DFT results

Q: What does r2SCAN give for tetragonal H2KPdRb in I4mm?
A: The cell volume (Z = 2) is 222.4 Å³.

Q: What does r2SCAN+rVV10 give for cubic CMg2 in Fm-3m?
A: The cell volume is 158.6 Å³ and the number of formula units Z is 4.

Task: estimate the r2SCAN result for tetragonal LiNSr in P42/mmc.
Answer: cell volume 108.0 Å³, number of atoms in the cell 6 and volume per atom 18.00 Å³

Q: What does PBEsol give for Ag5Al3 in Cmmm?
A: The cell volume is 255.9 Å³ and the number of atoms in the cell is 16.

Task: estimate the MACE-MPA-0 (machine-learned potential) result for rhombohedral Be4P3Rb in R-3m.
Answer: cell volume (hexagonal axes, 24 atoms) 386.9 Å³ and volume per atom 16.12 Å³

Q: What does r2SCAN give for triclinic HfLu2O5 in P-1?
A: The cell volume (Z = 4) is 411.8 Å³ and the volume per atom is 12.87 Å³.

Task: estimate the MACE-MPA-0 (machine-learned potential) result for cubic Ga4Mn in Im-3m.
Answer: cell volume (10 atoms) 179.0 Å³ and volume per atom 17.90 Å³

Task: estimate the r2SCAN+rVV10 result for rhombohedral As2GeTe4 in R-3m.
Answer: cell volume (hexagonal axes) 577.3 Å³ and number of atoms in the cell 21

Task: estimate the r2SCAN+D3(BJ)-ATM result for orthorhombic HfTa2W3 in Cmmm.
Answer: cell volume 205.5 Å³ and number of atoms in the cell 12

Task: estimate the PBE+U result for orthorhombic CuGdSe3Sr in Pnma.
Answer: cell volume 609.6 Å³ and number of formula units Z 4

Q: What does r2SCAN give for hexagonal GeRu3 in P63/mmc?
A: The cell volume (8 atoms) is 110.6 Å³.

Q: What does r2SCAN give for orthorhombic Fe2Hf2Zn in Immm?
A: The cell volume (Z = 2) is 160.1 Å³ and the volume per atom is 16.01 Å³.

Task: estimate the r2SCAN result for triclinic As2O7RbRh in P-1.
Answer: cell volume 319.2 Å³ and number of formula units Z 2

Q: What does HSE06 give for trigonal Ge4Pb7Sn in P3m1?
A: The cell volume (Z = 1) is 339.1 Å³.

Task: estimate the r2SCAN result for L12 LuPt3 in Pm-3m.
Answer: cell volume 66.52 Å³ and number of formula units Z 1

Q: What does r2SCAN give for Sr2ScOsO6 in Fm-3m?
A: The cell volume (Z = 4) is 513.6 Å³.

Task: estimate the PBEsol result for La5Zn4Al in P4/mmm.
Answer: cell volume (10 atoms) 253.7 Å³

Task: estimate the PET-OMAD-S (machine-learned potential) result for SrW2O6 in P-31m.
Answer: cell volume (Z = 1) 125.7 Å³

Task: estimate the PET-MAD-S 1.6+D3(BJ) (machine-learned potential) result for tetragonal As2GaIn2N in I-4m2.
Answer: cell volume (Z = 2) 257.8 Å³ and volume per atom 21.49 Å³

Q: What does ωB97X give for rhombohedral Bi2CdO6Pb in R3?
A: The cell volume (hexagonal axes) is 476.7 Å³, the number of atoms in the cell is 30 and the volume per atom is 15.89 Å³.

Q: What does PET-OMAD-S (machine-learned potential) give for tetragonal CN3Nb2Zr2 in P4mm?
A: The cell volume (Z = 1) is 90.60 Å³.

Task: estimate the r2SCAN result for orthorhombic BeLiNaS2 in Ima2.
Answer: cell volume (20 atoms) 333.8 Å³

Q: What does PBEsol give for monoclinic Cd2HgTe4Zn in Cm?
A: The cell volume is 979.3 Å³ and the number of formula units Z is 4.

Task: estimate the r2SCAN result for monoclinic AlCu3In2Ir6 in C2/m.
Answer: cell volume (Z = 2) 346.1 Å³ and volume per atom 14.42 Å³